W6Mo (No. 148) / r²SCAN / energy above the convex hull: 4 meV per atom / cohesive energy (E_coh): 7.63 eV per atom / DOS(E_F): 0.40 per eV per atom / bare electronic specific heat coefficient γ: 6.58 mJ/(mol K²) / volumetric mass density: 17.92 g/cm3 / ΔH_f (incl. SOC): 0.006 eV per atom
Sc4AlN2S (No. 187) / r²SCAN / energy above the convex hull: 86 meV per atom / cohesive energy (E_coh): 5.70 eV per atom / DOS(E_F): 0.41 per eV per atom / bare electronic specific heat coefficient γ: 7.68 mJ/(mol K²) / volumetric mass density: 3.62 g/cm3
Pd3Ag2Ga8 (P2/m) / r²SCAN / energy above the convex hull: 80 meV per atom / cohesive energy (E_coh): 3.38 eV per atom / DOS(E_F): 0.30 per eV per atom / bare electronic specific heat coefficient γ: 9.1 mJ/(mol K²) / volumetric mass density: 8.10 g/cm3
Ca2Pd3CuGe4 (No. 115) / r²SCAN / energy above the convex hull: 49 meV per atom / cohesive energy (E_coh): 4.19 eV per atom / DOS(E_F): 0.44 per eV per atom / bare electronic specific heat coefficient γ: 10.4 mJ/(mol K²) / volumetric mass density: 6.76 g/cm3
La4Pd3Sn (Pmm2) / r²SCAN / energy above the convex hull: 54 meV per atom / cohesive energy (E_coh): 4.74 eV per atom / DOS(E_F): 0.67 per eV per atom / bare electronic specific heat coefficient γ: 12.64 mJ/(mol K²) / volumetric mass density: 7.52 g/cm3 / ΔH_f (incl. SOC): -0.826 eV per atom
Y5Mg4Al4 (No. 87) / r²SCAN / energy above the convex hull: 62 meV per atom / cohesive energy (E_coh): 3.50 eV per atom / DOS(E_F): 0.61 per eV per atom / bare electronic specific heat coefficient γ: 18.7 mJ/(mol K²) / volumetric mass density: 3.33 g/cm3
CaRh (No. 63) / r²SCAN / energy above the convex hull: 48 meV per atom / cohesive energy (E_coh): 4.11 eV per atom / DOS(E_F): 0.47 per eV per atom / bare electronic specific heat coefficient γ: 2.22 mJ/(mol K²) / volumetric mass density: 5.78 g/cm3
Ta2NbRuPt2 (No. 51) / r²SCAN / energy above the convex hull: 109 meV per atom / cohesive energy (E_coh): 7.17 eV per atom / DOS(E_F): 0.68 per eV per atom / bare electronic specific heat coefficient γ: 9.66 mJ/(mol K²) / volumetric mass density: 16.21 g/cm3 / ΔH_f (incl. SOC): -0.508 eV per atom
Y3Ru2Ga4 (No. 12) / r²SCAN / energy above the convex hull: 55 meV per atom / cohesive energy (E_coh): 4.66 eV per atom / DOS(E_F): 0.44 per eV per atom / bare electronic specific heat coefficient γ: 9.27 mJ/(mol K²) / volumetric mass density: 6.93 g/cm3
SrCaY2In4 (No. 166) / r²SCAN / energy above the convex hull: 57 meV per atom / cohesive energy (E_coh): 3.26 eV per atom / DOS(E_F): 0.50 per eV per atom / bare electronic specific heat coefficient γ: 9.44 mJ/(mol K²) / volumetric mass density: 5.58 g/cm3
Ta2MnRh (No. 123) / r²SCAN / energy above the convex hull: 129 meV per atom / cohesive energy (E_coh): 6.37 eV per atom / DOS(E_F): 0.64 per eV per atom / bare electronic specific heat coefficient γ: 6.00 mJ/(mol K²) / volumetric mass density: 13.68 g/cm3 / ΔH_f (incl. SOC): -0.229 eV per atom
Tb2Os3Si5 (P4/mnc) / r²SCAN (remark: 4f levels left out) / energy above the convex hull: 0.0 meV per atom / DOS(E_F): 0.26 per eV per atom / bare electronic specific heat coefficient γ: 6.1 mJ/(mol K²) / volumetric mass density: 10.51 g/cm3 / ΔH_f (incl. SOC): -0.784 eV per atom